First-principles data

## rhombohedral Na$_{4}$Cd$_{3}$PuO$_{8}$ (space group No. 166)
r²SCAN results
E above hull: 56 meV/atom
crystal binding energy relative to isolated atoms: 3.92 eV atom⁻¹
ρ: 6.32 g cm⁻³
DFT+SOC formation energy: -1.849 eV atom⁻¹

## orthorhombic BaTm$_{2}$NiO$_{5}$ (space group No. 62)
r2SCAN+U results
remark: 4f levels left out
E above hull: 0.0 meV/atom
ρ: 8.63 g cm⁻³
total magnetic moment μ$_{tot}$ excluding 4f electrons: 0.00 μB per formula unit

## monoclinic Cs$_{2}$PbCd$_{2}$Te$_{4}$ (space group No. 12)
r2SCAN+rVV10 results
E above hull: 0.0 meV/atom
crystal binding energy relative to isolated atoms: 2.77 eV atom⁻¹
ρ: 5.83 g cm⁻³
DFT+SOC formation energy: -0.821 eV atom⁻¹

## trigonal FrGdMo$_{2}$O$_{8}$ (space group No. 164)
r2SCAN+U results
E above hull: 29 meV/atom
ρ: 4.33 g cm⁻³
DFT+SOC formation energy: -2.487 eV atom⁻¹

## FrPbBiCl6 (space group P312)
r2SCAN+rVV10 results
E above hull: 71 meV/atom
ρ: 4.07 g cm⁻³
DFT+SOC formation energy: -1.436 eV atom⁻¹

## Ag2AuAlF6 (space group C2/m)
r²SCAN results
E above hull: 47 meV/atom
crystal binding energy relative to isolated atoms: 3.97 eV atom⁻¹
ρ: 6.79 g cm⁻³
DFT+SOC formation energy: -2.160 eV atom⁻¹

## monoclinic Ag$_{3}$IO$_{6}$ (space group No. 12)
r²SCAN results
E above hull: 53 meV/atom
crystal binding energy relative to isolated atoms: 2.88 eV atom⁻¹
ρ: 6.92 g cm⁻³
DFT+SOC formation energy: -0.182 eV atom⁻¹

## LiHf2N3 (space group Cmcm)
r²SCAN results
E above hull: 116 meV/atom
crystal binding energy relative to isolated atoms: 6.44 eV atom⁻¹
ρ: 8.36 g cm⁻³
DFT+SOC formation energy: -1.662 eV atom⁻¹